First-principles data

Crystal; Symmetry; Theory; Remark; M_tot per f.u. [μ_B]
rubidium zinc chloride; Pnma; r2SCAN+rVV10; -; 0.00
strontium dihydroxide; Cm; r2SCAN+rVV10; -; 0.00
MnRhBi3; Cmmm; r2SCAN; -; 0.00
AgCrTiS4; P2/m; PBEsol; other calculations of this phase find no net moment; 2.89
arsenolite (As4O6); Fd-3m; HSE06+D3; -; 0.00
BaHg2Sn2; P4/nmm; r2SCAN; -; 0.00
Fe2CoPt2Ni; P4mm; r2SCAN; another spin order may be lower; 9.69
L12 MnNi3; Pm-3m; PBEsol; -; 4.50
Y8BiSc7O24; P-1; r2SCAN0; -; 0.00
MnSnNSb; P3m1; PBE; another spin order may be lower; 2.96
CsCaAl4Ge4; P4/mmm; PBE; -; 0.00
Si2SeCl2; Cmcm; r2SCAN+D4; -; 0.00
CrF2; P21/c; OFR2; in its own antiferromagnetic order; 0.00
Ta8Se7S7; R3; r2SCAN+rVV10; -; 0.00
Ni4Rh; I4/mmm; r2SCAN; -; 3.96
copper sulphate; F-43m; PBE; another spin order may be lower; 1.00